First-principles data

Q: What does r2SCAN+rVV10 give for epitaxial SrHfO3 on Ge(001), with 6 added O atoms (remark: an idealized interface; not checked against measurements)?
A: The inverse interface capacitance with both electronic and lattice screening is 5.7 m²/F and the EOT increase with ions allowed to relax is 2.0 angstrom.

Q: What does r2SCAN give for IrZnIn (space group Imma)?
A: The calculated energy gap including spin-orbit interaction is 0.00 eV.

Task: estimate the r2SCAN+rVV10 result for K4AgCl6 (space group P4/mnc).
Answer: electron effective mass me* along the c direction 0.62 m_e

Task: estimate the HSE06 result for a neutral N interstitial in Ta4Rh3 (space group P6/mmm) (28-atom cell) (remark: doubtful: the average over energy may be far from the value at the Fermi level itself, and can even change the other way).
Answer: electronic density of states near the Fermi level (within about 0.4 eV) 0.484 states/eV per atom

Q: What does r2SCAN give for Sm18Si4As17 (space group P3m1) (remark: 4f moments left out)?
A: The magnetic moment is 0.00 μB/atom.

Task: estimate the r2SCAN result for SrCo3Ge2 (space group P63/mmc).
Answer: intensity reflection coefficient at 450 nm 43 %, intensity reflection coefficient at 550 nm 45 %, intensity reflection coefficient at 633 nm 55 % and intensity reflection coefficient at 650 nm 55 %

Q: What does HSE06 give for a Mg–B defect pair (Mg(Si)–B(Si)) in alpha-quartz silicon(IV) oxide (space group P3_221) (remark: B_Si–Mg_Si(-3) may not be converged)?
A: The (−2/−3) level relative to the valence band maximum is 5.20 eV and the (−2/−3) level's depth below the conduction band minimum is 2.58 eV.

Q: What does r2SCAN+U give for BaYb2NiO5 (space group Immm)?
A: The formation enthalpy is -2.89 eV atom⁻¹.

Q: What does CHGNet 0.3.0 (machine-learned potential) give for B5PAsSb3 (space group R3m) (+1.5% (10-10) biaxial strain, out-of-plane dimension fixed) (remark: without LO-TO splitting)?
A: The ω_max(Γ) is 776 cm-1.

Task: estimate the r2SCAN+rVV10 result for RbTl3U2Te6 (space group C2/m).
Answer: energy above hull (E_hull) 45 meV atom⁻¹, cohesive energy (E_coh) 3.69 eV atom⁻¹, volumetric mass density 7.24 g cm⁻³ and formation energy E_f calculated with spin–orbit coupling (SOC) -0.751 eV atom⁻¹

Q: What does r2SCAN give for La2Cu2AlInGa4 (space group Pmm2) (+1.5% biaxial strain in the (100) plane)?
A: The average volume per atom is 20.3 Å³/atom.

Task: estimate the r2SCAN result for YScAu6 (space group C2/m).
Answer: ε2^inter(3 eV) 8.8 and ε2^inter(5 eV) 8.3

Task: estimate the r2SCAN result for Ba3V2O8 (space group R-3m) (+1.5% uniaxial strain along [1-100], other dimensions held) (remark: without LO-TO splitting).
Answer: ω_max(Γ) 869 cm-1

Q: What does r2SCAN give for SrYLuF8 (space group C2/m)?
A: The me* is 0.78 m_e.

Task: estimate the r2SCAN+rVV10 with HSE06 band edges result for a fcc Co(110)/rhombohedral SrZrN2(10-14) Schottky contact, lattice match 2 (remark: this method failed a lab check: a barrier's change between two metals on one substrate).
Answer: electron injection barrier -0.0760 eV and hole injection barrier 1.22 eV

Q: What does r2SCAN give for Pd12Au3Ge (space group P4/mmm)?
A: The modulus of rigidity (G) is 39.2 GPa, the Young's modulus is 110 GPa, the lateral contraction ratio ν is 0.40, the volumetric mass density is 13.1 g cm⁻³, the K is 176 GPa and the universal anisotropy factor AU is 1.8.